Calculated properties

Compound  Symmetry  Theory  n∞  ε∞  Real part of the complex refractive index at 589 nm  Long-wavelength birefringence  Optical anisotropy Δn (589 nm)  Abbe value
Eu2O2(CO3)  Cmcm  r²SCAN shifted to the HSE06 gap  1.91  3.64  1.97  0.210  0.250  18